crystal; symmetry; functional; net moment [μB per formula unit]
NiInO₃; R3; r2SCAN+U; 0.00